Simulation summary

When ErSi on Si(001), with segregated Sn is calculated with DFT-r2SCAN, the specific interface energy γi is 0.99 J m-2.

We ran DFT-r2SCAN on 6H-SiC(000-1) covered by Zr5Si3 and found that its specific interface energy γi is 1.69 J m-2.

When BP(110) covered by Ca is calculated with DFT-r2SCAN, the specific interface energy γi is -1.67 J m-2.

We ran DFT-r2SCAN on Si(001) covered by TiC and found that its specific interface energy γi is 1.01 J m-2.